crystal & space group & system & method & remark & result \\
\hline
lanthanum gallium nitride (La$_2$GaN$_3$) & No. 15 & interstitial H atom (H$_{\mathrm{i}}$), at the chemical potential limit most favorable to the defect & r2SCAN with HSE06 band edges & further charges may be stable & formation energy with Fermi level at valence band top (charge +1) -0.72 eV; formation energy with Fermi level at valence band top (charge -1) 2.87 eV \\
orthorhombic antiperovskite Sr$_3$SiO & - & La substitutional on Sr (La$_{\mathrm{Sr}}$), 4c site (0.01, 0.25, 0.06), most favorable growth conditions for this defect & r2SCAN+rVV10 with HSE06 band edges & - & formation energy with Fermi level at valence band top (charge +1) -0.34 eV; formation energy with Fermi level at valence band top (charge 0) 0.35 eV \\
La3ZnGaSe7 & P63 & Mg on La's site, in the growth that favours it most & r2SCAN+rVV10 with HSE06 band edges & further charges may be stable & formation energy with Fermi level at valence band top (charge 0) 1.83 eV; formation energy with Fermi level at valence band top (charge -1) 2.28 eV \\
CdZnSe2 & P3m1 & interstitial Se, in the growth that favours it most & r2SCAN+rVV10 with HSE06 band edges & - & formation energy with Fermi level at valence band top (charge +2) 1.26 eV; formation energy with Fermi level at valence band top (charge 0) 1.31 eV; formation energy with Fermi level at valence band top (charge -1) 3.51 eV; formation energy with Fermi level at valence band top (charge -2) 5.35 eV \\